HoYO2Te (space group P2_1/m) was studied in r2SCAN shifted to the HSE06 gap (remark: 4f levels left out), where its lowest photon energy with direct absorption coefficient α_dir ≥ 1 μm⁻¹ equals 3.44 eV, its computed absorption onset energy minus bandgap equals 0.81 eV, its lowest photon energy with direct absorption coefficient α_dir ≥ 10 μm⁻¹ equals 4.01 eV, its coefficient of direct absorption for 589 nm light equals 0.00 per μm and its ideal PCE at 0.5 μm absorber thickness (direct transitions only) equals 1.4 %. Within r2SCAN and r2SCAN+rVV10, BaSrMgSbAs (space group Cmc2_1) is found to have a maximum polar LO phonon wavenumber of 261 cm^-1. Within DFT-PBEsol, ZrNbSb (space group Pnma) is found to have a computed VBM–CBM gap of 0.00 eV. Within r2SCAN+rVV10, Pm-3m TaIr3(100) on P6/mmm LaGa2(10-12) is found to have a work of separation per unit area of 4.13 J m⁻², a minimum atom–atom distance between film and substrate of 2.43 Å and a contact potential difference Φ(film) − Φ(substrate) of 0.907 eV. LiSrIrH6 (space group F-43m) was studied in DFT-r2SCAN (remark: without LO-TO splitting), where its highest optical phonon frequency at Γ equals 2079 cm^-1. Within r2SCAN+rVV10, Sr3Si2P4 (space group C2/c) (at 600 K) is found to have a frequency below which phonons contribute 50% of κ_L of 46 cm^-1 and a frequency below which phonons contribute 90% of κ_L of 118 cm^-1. Within DFT-r2SCAN, Ag2GeSe2S (space group Cmc2_1) is found to have a V/N of 24.4 A^3/atom. Ni2W(CN)8 (space group I4/mcm) (at 300 K) was studied in DFT-r2SCAN, where its 100 × F_cubic/F_harmonic at classical thermal displacements equals 13. Ti2PtGa2 (space group P4/mbm) was studied in DFT-r2SCAN, where its ⟨q_Bader⟩(Ti) equals 1.36 e, its ⟨q_Bader⟩(Pt) equals -1.61 e and its ⟨q_Bader⟩(Ga) equals -0.55 e. Within r2SCAN+rVV10, Cu3In3Ga2P2S6 (space group Cm) is found to have a magnetic moment of 0.00 μB/atom. Within DFT-r2SCAN, a Mn2Ru2Al(101) slab (space group I4/mmm) is found to have a surface energy γ of 2.52 J m⁻². C15 CaIr2 (space group Fd-3m) was studied in DFT-r2SCAN, where its L* value equals 87, its redness (a*) equals 0.00, its b* equals 1 and its C* equals 1. Within DFT (LDA), Cu4CdHgBr8 (space group Amm2) (remark: doubtful: the gap is so narrow that the bands may be inverted) is found to have an electron effective mass of 0.12 m_0. Within DFT-r2SCAN, PrErCu2O2S2 (space group P4mm) (remark: 4f levels left out) is found to have a computed smallest direct gap of 1.86 eV. Within MS0, NiRhF6 (space group R-3) (+2.4% biaxial strain in the (0001) plane) is found to have a magnetic moment of 0.38 μB/atom. Zr3Pd2ZnAl3 (space group P-62m) was studied in DFT-r2SCAN, where its ħω_p equals 3.12 eV, its rms Fermi velocity ⟨v_F²⟩^(1/2) equals 3.41 ×10⁵ m/s, its λ × ρ_0 equals 18.1 ×10⁻¹⁶ Ω m², its smallest intraband plasma frequency equals 2.81 eV, its largest principal value of ω_p equals 3.67 eV and its product of resistivity and electron mean free path along the most favourable axis equals 14.0 ×10⁻¹⁶ Ω m². Within r2SCAN+rVV10, palladium(II) sulfite (PdSO3) (space group C2/m) is found to have an average Bader volume of Pd of 17.4 Å³, an average Bader volume of S of 12.2 Å³ and an average Bader volume of O of 13.2 Å³. CoNiAl2 (space group P4/mmm) (on the lattice of CoNiZn2) was studied in DFT-r2SCAN, where its D(E) averaged from about 0.2 eV below to about 0.2 eV above E_F equals 0.302 states/eV per atom and its Fermi-surface average of v_F equals 6.234 10⁵ m/s. Within DFT-r2SCAN, Nb3Au2 (space group I4/mmm) is found to have a density of states at the Fermi energy of 0.68 per eV per atom. a CdPSe3/WSTe heterobilayer was studied in r2SCAN+rVV10 with HSE06 band edges, where its conduction band step from the bottom layer to the top layer equals -0.872 eV. Within DFT-r2SCAN, Cu2InF6 (space group Pnnm) is found to have a shortest Cu–F distance of 1.97 Å and a shortest In–F distance of 2.08 Å. Within r2SCAN + spin-orbit coupling, Cu2SiO3 (space group Imm2) (remark: The undoped crystal's own electrons and holes change the coefficient by 10 μV/K or more up to 10¹⁸ per cm³ at 600 K and up to 10¹⁹ at 900 K, and the second set's often at heavier doping and lower temperature too. Those values, of which some even have their sign reversed, hang on the gap, and on giving electrons and holes the same relaxation time. r2SCAN usually makes a gap too narrow. HSE06 gives these bands a gap of 2.34 eV; The holes are so heavy that they may hop rather than move in bands, which the calculation assumes) is found to have a n_i(600 K) of 3.2e+16 cm^-3 and a n_i(900 K) of 1.3e+18 cm^-3. Within LAK, A15 Cr3Ir is found to have a spin moment per Cr atom of 2.47 μ_B. Within DFT-r2SCAN, Ba4YZn5 (space group P4/mmm) is found to have a spectral extent of optical hyperbolicity of 0.00 eV and a mean ε2 over 800–2500 nm (interband only, no Drude term) of 29. Ti3VMo (space group P2_1/m) was studied in DFT-r2SCAN, where its orbital-resolved DOS at E_F for Ti 3d (eV⁻¹ per Ti atom) equals 0.95, its orbital-resolved DOS at E_F for V 3d (eV⁻¹ per V atom) equals 0.73 and its orbital-resolved DOS at E_F for Mo 4d (eV⁻¹ per Mo atom) equals 0.54. Within DFT-r2SCAN, a USiS(100) slab (space group P4/nmm) (5.6 Å film) is found to have a magnetic moment of 0.75 μB/atom. the cubic AlAs (110)/tetragonal ZnSiAs2 (110) interface, lattice match 3 was studied in r2SCAN+rVV10 with HSE06 band edges (remark: this method missed its lab check), where its valence band step from the substrate to the film equals -0.35 eV and its conduction band step from the substrate to the film equals -0.06 eV. Within HSE12+SOC, Ba2ZnSn (space group Fm-3m) is found to have a computed VBM–CBM gap of 0.20 eV. Within HSE06+D3(BJ), GaAlSe3 (space group C2/m) is found to have an electron effective mass of 0.20 m_0. Within DFT-r2SCAN, YMn5Ge3 (space group Cmcm) is found to have a shortest Mn–Ge distance of 2.48 Å, a minimum Mn–Mn interatomic distance of 2.58 Å and a shortest Y–Ge distance of 3.06 Å. an AgCd2GaSe2S2(010) slab (space group Cm) (top layer AgCd2GaSe2S2, then AgCd2GaSe2S2, from the bulk band edges) was studied in r2SCAN+rVV10, where its surface ionization energy equals 5.57 eV. In4Ga3AlAs8 (space group P-4m2) was studied in PET-OMat-S (machine-learned potential), where its lowest zone-centre optic mode frequency (negative when imaginary) equals 33.49 cm^-1, its orientation-averaged phonon thermal conductivity at 300 K equals 13.71 W/(m K), its lattice contribution to the thermal conductivity normal to the c axis at 300 K equals 15.27 W/(m K), its c-axis lattice thermal conductivity at 300 K equals 10.59 W/(m K) and its average κ_L at 300 K (isotopically pure) equals 13.76 W/(m K).